Q: What does r2SCAN meta-GGA give for YSbF8 (#11) (temp. 300 K)?
A: The cubic forces at classical thermal displacements percent of harmonic is 17, the four phonon percent of heat carrying phonons scattering is 15 and the tunnelling percent of conductivity is 21.

Task: estimate the r2SCAN meta-GGA result for Ca2PdF6 (#64) (temp. 300 K).
Answer: cubic forces at classical thermal displacements percent of harmonic 20, four phonon percent of heat carrying phonons scattering 6 and tunnelling percent of conductivity 13

Q: What does r2SCAN meta-GGA give for Zn3WN4 (#121) (temp. 300 K)?
A: The cubic forces at classical thermal displacements percent of harmonic is 16, the four phonon percent of heat carrying phonons scattering is 9 and the tunnelling percent of conductivity is 0.00.

Q: What does r2SCAN meta-GGA give for Zn2TiO4 (Fd-3m) (at 300 K)?
A: The cubic forces at classical thermal displacements percent of harmonic is 17, the four phonon percent of heat carrying phonons scattering is 9 and the tunnelling percent of conductivity is 8.

Q: What does r2SCAN+rVV10 give for TiOF2 (#20) (temp. 300 K)?
A: The cubic forces at classical thermal displacements percent of harmonic is 16, the four phonon percent of heat carrying phonons scattering is 8 and the tunnelling percent of conductivity is 13.

Task: estimate the r2SCAN+rVV10 result for LiSrSb (#62) (temp. 300 K).
Answer: cubic forces at classical thermal displacements percent of harmonic 18, four phonon percent of heat carrying phonons scattering 20 and tunnelling percent of conductivity 3

Task: estimate the r2SCAN+rVV10 result for alpha-HIO3 (temp. 300 K).
Answer: cubic forces at classical thermal displacements percent of harmonic 16

Task: estimate the r2SCAN meta-GGA result for SrCa2S3 (Immm) (at 300 K).
Answer: cubic forces at classical thermal displacements percent of harmonic 17, four phonon percent of heat carrying phonons scattering 11 and tunnelling percent of conductivity 2

Task: estimate the r2SCAN+rVV10 result for SrCa3Te4 (Cmmm) (at 300 K).
Answer: cubic forces at classical thermal displacements percent of harmonic 20, four phonon percent of heat carrying phonons scattering 10 and tunnelling percent of conductivity 2

Task: estimate the r2SCAN+U result for rhombohedral Li3Fe2(PO4)3 (temp. 600 K).
Answer: cubic forces at classical thermal displacements percent of harmonic 20, four phonon percent of heat carrying phonons scattering 21 and tunnelling percent of conductivity 49

Q: What does r2SCAN meta-GGA give for chalcopyrite CuAlS2 (I-42d) (at 600 K)?
A: The cubic forces at classical thermal displacements percent of harmonic is 28, the four phonon percent of heat carrying phonons scattering is 27 and the tunnelling percent of conductivity is 7.

Task: estimate the r2SCAN meta-GGA result for spinel CuIn5S8 (temp. 300 K).
Answer: cubic forces at classical thermal displacements percent of harmonic 20, four phonon percent of heat carrying phonons scattering 10 and tunnelling percent of conductivity 8

Task: estimate the r2SCAN+rVV10 result for Mg2CdZn2Te5 (#119) (temp. 300 K).
Answer: cubic forces at classical thermal displacements percent of harmonic 23, four phonon percent of heat carrying phonons scattering 23 and tunnelling percent of conductivity 2

Q: What does r2SCAN+rVV10 give for MgZnSe2 (Cm) (at 300 K)?
A: The cubic forces at classical thermal displacements percent of harmonic is 22, the four phonon percent of heat carrying phonons scattering is 15 and the tunnelling percent of conductivity is 1.

Task: estimate the r2SCAN meta-GGA result for ScZr3F15 (#167) (temp. 300 K).
Answer: cubic forces at classical thermal displacements percent of harmonic 16, four phonon percent of heat carrying phonons scattering 15 and tunnelling percent of conductivity 29

Task: estimate the r2SCAN meta-GGA result for MgHfO3 (#148) (temp. 300 K).
Answer: cubic forces at classical thermal displacements percent of harmonic 14, four phonon percent of heat carrying phonons scattering 4 and tunnelling percent of conductivity 3

Task: estimate the r2SCAN meta-GGA result for Lu3(SeO3)4F (P63) (at 600 K).
Answer: cubic forces at classical thermal displacements percent of harmonic 21, four phonon percent of heat carrying phonons scattering 40 and tunnelling percent of conductivity 56

Q: What does r2SCAN meta-GGA give for Ba3Zn5In2O11 (#216) (temp. 300 K)?
A: The cubic forces at classical thermal displacements percent of harmonic is 20, the four phonon percent of heat carrying phonons scattering is 5 and the tunnelling percent of conductivity is 17.

Task: estimate the r2SCAN+rVV10 result for K4CdCl6 (#167) (temp. 300 K).
Answer: cubic forces at classical thermal displacements percent of harmonic 30, four phonon percent of heat carrying phonons scattering 11 and tunnelling percent of conductivity 39

Task: estimate the r2SCAN+rVV10 result for grumiplucite (Bi2HgS4) (C2/m) (at 300 K).
Answer: cubic forces at classical thermal displacements percent of harmonic 19, four phonon percent of heat carrying phonons scattering 13 and tunnelling percent of conductivity 12

Q: What does r2SCAN meta-GGA give for Sm2O2Te (#139) (temp. 600 K)?
A: The cubic forces at classical thermal displacements percent of harmonic is 21, the four phonon percent of heat carrying phonons scattering is 20 and the tunnelling percent of conductivity is 6.

Q: What does r2SCAN meta-GGA give for Ti5Si4 (#92) (temp. 600 K)?
A: The cubic forces at classical thermal displacements percent of harmonic is 18, the four phonon percent of heat carrying phonons scattering is 5 and the tunnelling percent of conductivity is 11.

Task: estimate the r2SCAN+rVV10 result for HfSe3 (P21/m) (at 300 K).
Answer: cubic forces at classical thermal displacements percent of harmonic 17, four phonon percent of heat carrying phonons scattering 11 and tunnelling percent of conductivity 2

Q: What does r2SCAN meta-GGA give for CaGeWO6 (P-31c) (at 300 K)?
A: The cubic forces at classical thermal displacements percent of harmonic is 14, the four phonon percent of heat carrying phonons scattering is 5 and the tunnelling percent of conductivity is 8.